PET-MAD-S 1.6 (machine-learned potential) gives PtAu4 (space group I4/m) a cell volume (Z = 2) of 172.9 Å³. r2SCAN meta-GGA gives AsTe2Y3 (space group P-3m1) a unit cell volume (6 atoms) of 166.3 Å³ and a volume per atom of 27.72 Å³. DFT (PBEsol) predicts that Cr2LiN3 (space group Imm2) has a volume of the conventional unit cell of 125.4 Å³, a number of formula units Z of 2 and a volume per atom of 10.45 Å³. DFT (PBEsol) gives N2ScY (space group C2/m) a unit-cell volume of 306.3 Å³ and a number of atoms in the cell of 24. DFT (PBEsol) predicts that F6Hg2Sn (space group P-62m) has a volume of the conventional unit cell of 144.7 Å³ and a number of atoms in the cell of 9. r2SCAN meta-GGA gives B3CoFe3 (space group I-4m2) a conventional cell volume (14 atoms) of 120.8 Å³ and a volume per atom of 8.630 Å³. DFT-LDA gives CaP6 (space group Pm-3m) a unit cell volume (7 atoms) of 179.2 Å³. r2SCAN meta-GGA gives Co2Cu2Ni3 (space group I4mm) a unit cell volume of 151.6 Å³, a number of atoms in the cell of 14 and a volume per atom of 10.83 Å³. PET-OMat-S (machine-learned potential) gives CHf3Mo3N5 (space group P3m1) a volume of the conventional unit cell of 132.3 Å³ and a number of atoms in the cell of 12. r2SCAN meta-GGA predicts that CdCrPt2 (space group P4/mmm) has a cell volume (4 atoms) of 62.73 Å³. r2SCAN+D3(BJ) gives bismuth sulfide chloride (BiSCl) (space group P3m1) a volume of the unit cell (Z = 1) of 84.45 Å³. r2SCAN meta-GGA gives Pb2SO5 (space group C2/m) a volume of the conventional unit cell (Z = 4) of 501.5 Å³ and a volume per atom of 15.67 Å³. DFT-LDA predicts that Ga2Ni4YZr (space group P-6m2) has a volume of the conventional unit cell of 116.0 Å³, a number of atoms in the cell of 8 and a volume per atom of 14.51 Å³. r2SCAN meta-GGA gives strontium thiogallate (SrGa2S4) (space group Cccm) a conventional cell volume of 668.6 Å³, a number of formula units Z of 4 and a volume per atom of 23.88 Å³. DFT (PBEsol) gives fcc lanthanum a unit cell volume of 136.5 Å³ and a number of atoms in the cell of 4. MS1 gives Al3As4In2Sb (space group Imm2) a unit cell volume of 531.3 Å³ and a number of atoms in the cell of 20. EAM (force field) gives Al9TiW2 (space group Fmmm) a cell volume V (48 atoms) of 805.6 Å³. DFT (PBE) predicts that CsF6GaZn (space group Imma) has a unit cell volume (Z = 4) of 581.4 Å³. r2SCAN+rVV10 gives scandium monotelluride (ScTe) (space group P63/mmc) a cell volume V of 402.1 Å³, a number of atoms in the cell of 16 and a volume per atom of 25.13 Å³. r2SCAN meta-GGA predicts that AsC2SeZr4 (space group P-6m2) has a cell volume of 132.0 Å³ and a number of formula units Z of 1. DFT-LDA predicts that CuRhSnTi (space group F-43m) has a conventional cell volume (16 atoms) of 235.3 Å³. r2SCAN meta-GGA predicts that O2RaSr (space group P63/mmc) has a cell volume V of 158.2 Å³ and a number of formula units Z of 2. r2SCAN meta-GGA predicts that Cd2SSe (space group P3m1) has a volume of the unit cell of 108.6 Å³ and a number of atoms in the cell of 4. vdW-DF3-opt2 predicts that zirconium diphosphate (ZrP2O7) (space group R-3) has a volume of the unit cell (hexagonal axes, Z = 3) of 471.9 Å³. MS0 predicts that Hf2O6Ti (space group C2/m) has a unit-cell volume of 242.7 Å³ and a number of atoms in the cell of 18. PBE+U gives Li2MnNb2O7 (space group I4/mmm) a unit-cell volume (Z = 2) of 289.2 Å³ and a volume per atom of 12.05 Å³. r2SCAN meta-GGA predicts that Al2GaZr (space group Fmmm) has a cell volume (Z = 4) of 279.3 Å³ and a volume per atom of 17.45 Å³. r2SCAN+rVV10 predicts that pyromorphite (lead chlorophosphate) has a volume of the unit cell (42 atoms) of 625.0 Å³ and a volume per atom of 14.88 Å³. r2SCAN+rVV10 predicts that Cs2Pt(TeO3)Cl2 (space group P-1) has a cell volume of 445.0 Å³ and a number of atoms in the cell of 18. r2SCAN+rVV10 predicts that strontium diazenide (SrN2) (space group I4/mmm) has a unit cell volume (6 atoms) of 91.14 Å³ and a volume per atom of 15.19 Å³. r2SCAN meta-GGA predicts that MnBeZn2S4 (space group I-42m) has a unit cell volume of 298.6 Å³ and a number of atoms in the cell of 16. DFT (PBEsol) predicts that S2TeZn3 (space group P3m1) has a cell volume of 131.8 Å³ and a number of atoms in the cell of 6.